First-principles data

Crystal & Symmetry & Theory & Result \\
\hline
In2P3S6Zr6 & #12 & r²SCAN & volume of the conventional unit cell 765.0 Å³; number of formula units Z 2; volume per atom 22.50 Å³ \\
Cu4InP10 & #160 & r²SCAN & unit cell volume (hexagonal axes, Z = 3) 815.4 Å³ \\
Ge2InScTe5 & #164 & rev-vdW-DF2 & cell volume V (18 atoms) 524.0 Å³; volume per atom 29.11 Å³ \\
As2Ni2Yb & #69 & GAM & volume of the unit cell 323.6 Å³; number of atoms in the cell 20 \\
SeTi3 & #82 & PBEsol & cell volume (32 atoms) 504.6 Å³ \\
AsGa3PSb & #44 & PET-OMAD-S (machine-learned potential) & volume of the unit cell (Z = 2) 282.8 Å³ \\
Ba4ZnCuO6 & C2/m & PBEsol & unit-cell volume (24 atoms) 405.2 Å³; volume per atom 16.88 Å³ \\
Ba2V2O7 & C2/m & vdW-DF2 & cell volume 429.6 Å³; number of formula units Z 2 \\
Ag2GeHgS2Te2 & #5 & r²SCAN & conventional cell volume (16 atoms) 433.6 Å³ \\
Hf3O3N2 & Cmcm & HSE06 & unit cell volume 447.0 Å³; number of atoms in the cell 32 \\
ClPZn2 & #156 & PBEsol & unit cell volume (Z = 1) 87.66 Å³ \\
Rb4CaBr6 & R-3c & r2SCAN+rVV10 & cell volume (hexagonal axes, Z = 6) 2410 Å³ \\